Simulation summary

According to DFT (r2SCAN), the (010) CdO₆Sr₂W surface (No. 14) (terminated by O over O) has a position of filled surface states above the valence band edge of 0.42 eV, an offset of the empty surface band minimum below the bulk CBM of 0.58 eV and a directionally averaged tensile surface stress of 0.2 N/m. At the r²SCAN+rVV10 shifted to the HSE06 gap level, Ca4SbAsI2 (P2/m) shows a calculated optical absorption onset relative to Eg of 0.47 eV, a direct absorption edge (α = 10 μm⁻¹) of 2.64 eV, an absorption coefficient at 589 nm from direct transitions of 0.86 per μm and an ideal solar cell efficiency for a 0.5 μm thick absorber with direct absorption only of 19.1 %. At the DFT (r2SCAN) level, cesium cadmium phosphate (CsCdPO₄) (No. 4) shows a powder SHG coefficient of 0.77 pm/V, a largest nonlinear optical coefficient d with fundamental and second harmonic polarised in the same direction of 1.10 pm/V and a Miller's ratio of 0.152 pm/V. At the r²SCAN+rVV10 level, MoSeTe₃W (No. 187) (temp. 600 K) shows a median MFP of heat-carrying phonons of 55 nm, a median group velocity of heat-carrying phonons of 2.2 km/s and a median relaxation time τ of the heat carriers of 22 ps.